DFT results

With r²SCAN+rVV10, we obtain for KPb2Cl6 (P4_2/mnm, tetragonal) a ρ × λ (worst axis) of 559 ×10⁻¹⁶ Ω m².

Calculations on K2NaCu2Br6 (C2/m, monoclinic) with HSE yield a calculated band gap of 0.00 eV.

Calculations on holes in low-cristobalite AlPO4 with HSE06 + SOC yield a maximum S²σ/τ at 300 K of 12 ×10¹⁰ W/(m K² s), a maximum S²σ/τ at 600 K of 27 ×10¹⁰ W/(m K² s) and a maximum S²σ/τ at 900 K of 31 ×10¹⁰ W/(m K² s).

Calculations on half-Heusler NbIrGe (F-43m, cubic) with DFT-LDA yield a formation energy per atom of -0.62 eV atom⁻¹.

Calculations on MgHfGa (P6_3/mmc, hexagonal) with r²SCAN yield a formation energy per atom of -0.27 eV atom⁻¹.

With SevenNet-0+D3(BJ) (machine-learned potential), we obtain for AgAuBr3Cl (Cc, monoclinic) a modulus of rigidity (Hill average) of 4.36 GPa, a VRH Young's modulus of 11.89 GPa, a highest Γ-point phonon frequency of the simulation cell of 292.1 1/cm, an energy of mixing ΔE_mix (reference states: AgAuCl4 and AgAuBr4, both in space group C2/c) of -5.895 meV/atom and a Hill-averaged Poisson ratio of 0.364.

With PBEsol+DMFT, we obtain for TiWCo9Cu (R3m, rhombohedral) a largest long-lived d-shell local moment in the paramagnetic state of 0.648 μB, a largest instantaneous d-shell moment m_inst of 1.613 μB and a QP mass enhancement of 1.863.

With HSE, we obtain for Zn hopping between interstitial positions in SiGe (ordered zinc-blende, neutral) a three-dimensional diffusion barrier of 1.10 eV.

With r²SCAN+rVV10, we obtain for C12H12O3S (P-1, triclinic) a 3p-projected electron count per S site in the occupied bands of 4.0 and a S 3p-band center vs. VBM (occupied states) of -2.73 eV.

With r²SCAN, we obtain for NdPt2B (P6_222, hexagonal) a Drude plasma frequency of 2.24 eV, a r.m.s. Fermi speed of 3.57 ×10⁵ m/s, a ρ_0λ product of 39.7 ×10⁻¹⁶ Ω m², an ω_p,min of 1.98 eV, a largest principal plasma frequency of 2.67 eV and a figure of merit ρλ along the optimal transport axis of 26.9 ×10⁻¹⁶ Ω m².

Calculations on Y2MgAg6 (I4/mmm, tetragonal) with r²SCAN yield a magnetic moment per atom of 0.00 μB per atom.

With r²SCAN+rVV10, we obtain for C32H18F4 (P-1, triclinic) a formation energy per atom of -0.14 eV atom⁻¹.

Calculations on α-Y with PBE0 yield a characteristic Debye temperature Θ of 281 K. In experiments on it, the Debye temperature is 256 K (calorimetric).

Calculations on YZn2Ga2 (I4/mmm, tetragonal) with r²SCAN yield a lowest q = 0 optical phonon frequency ν_opt (minus sign if imaginary) of 76.71 1/cm.

Calculations on Ti5Ge3 on top of AlGaN2(000-1) with r²SCAN yield an interfacial energy of 0.19 J m-2.

Calculations on L12 ZrAl3 (Pm-3m, cubic) with r²SCAN yield a lattice parameter a of 4.085 Å, a mass per unit volume of 4.194 g/cm^3, an average nearest-neighbor distance of 2.889 Å, a shortest Zr–neighbor distance in the first coordination shell of 2.889 Å and a longest Zr bond length in the first coordination shell of 2.889 Å. Measurements on ZrAl3 (Pm-3m) find a = 4.05 Å (L12 (Cu3Au type), metastable phase). Measurements on ZrAl3 (tetragonal, I4/mmm) find a density of 4.1 g/cm³.